Au (Fm-3m) was studied in LDA, where its unit-cell volume (4 atoms) equals 66.18 Å³ and its volume per atom equals 16.55 Å³.
Ra2SrS3 (Immm) was studied in r²SCAN, where its unit-cell volume equals 400.6 Å³ and its number of formula units Z equals 2.
Within GGA-PBEsol, LuSi2TaO8 (I-4m2) is found to have a unit-cell volume of 259.1 Å³, a number of atoms in the cell of 24 and a volume per atom of 10.79 Å³.
NaCl-type lanthanum monosulfide was studied in GGA-PBEsol, where its unit-cell volume equals 195.5 Å³, its number of atoms in the cell equals 8 and its volume per atom equals 24.44 Å³.
Si2CO6 (C222) was studied in LDA, where its unit-cell volume (18 atoms) equals 203.0 Å³.
Within r²SCAN, La$_{2}$Ni$_{3}$RhP$_{4}$ (P$\bar{4}$m2) is found to have a unit-cell volume of 158.5 Å³ and a number of formula units Z of 1.
FeIr$_{3}$Ni$_{2}$ (P3m1) was studied in GGA-PBEsol, where its unit-cell volume (6 atoms) equals 74.55 Å³.
V$_{4}$AuC$_{2}$S (P$\bar{6}$m2) was studied in r²SCAN, where its unit-cell volume equals 94.46 Å³ and its number of formula units Z equals 1.
BaAl$_{2}$Te$_{4}$ (I422) was studied in BEEF-vdW, where its unit-cell volume equals 519.0 Å³ and its number of atoms in the cell equals 14.
MgCd$_{3}$Zn$_{2}$O$_{6}$ (P3m1) was studied in r2SCAN+rVV10, where its unit-cell volume equals 165.7 Å³ and its number of formula units Z equals 1.
L11 PtCu was studied in MACE-MPA-0 (machine-learned potential), where its unit-cell volume (hexagonal axes) equals 83.94 Å³, its number of atoms in the cell equals 6 and its volume per atom equals 13.99 Å³.
Within r2SCAN+D3(BJ)-ATM, TaSnSSe3 (P3m1) is found to have a unit-cell volume (Z = 1) of 142.2 Å³ and a volume per atom of 23.69 Å³.